First-principles data

formula	symmetry	system	functional	calculated lowest direct bandgap [eV]
Be₃ZnSe₄	P-43m, cubic	at 5 GPa	DD-RSH-CAM	3.890